DFT results

## In3Al3SbP3As2 (Cm, no. 8)
MACE-MPA-0+D3(BJ) (machine-learned potential) results
unit cell volume: 601.4 Å³
number of formula units Z: 2
volume per atom: 25.06 Å³

## Al2SSe2 (Cc, no. 9)
r2SCAN results
unit cell volume: 487.4 Å³
number of atoms in the cell: 20
volume per atom: 24.37 Å³

## Be2Hg2Se3Te (R3m, no. 160)
rSCAN results
cell volume (hexagonal axes): 585.7 Å³
number of formula units Z: 3

## Ba3SeTe2 (P-3m1, no. 164)
LDA results
cell volume: 229.2 Å³
number of atoms in the cell: 6

## ZnHg3S2Se2 (Fmm2)
PET-OMat-S (machine-learned potential) results
volume of the unit cell (32 atoms): 861.5 Å³
volume per atom: 26.92 Å³

## Li2Ba6Ti16O39 (C2/m, no. 12)
r2SCANh results
conventional cell volume: 1585 Å³
number of atoms in the cell: 126

## niobium(IV) oxide (NbO2) (I4_1/a, no. 88)
MACE-MPA-0 (machine-learned potential) results
unit cell volume: 585.8 Å³
number of formula units Z: 16

## elemental tin (Sn) (I-43d, no. 220)
optB88-vdW results
cell volume V (12 atoms): 354.1 Å³
volume per atom: 29.51 Å³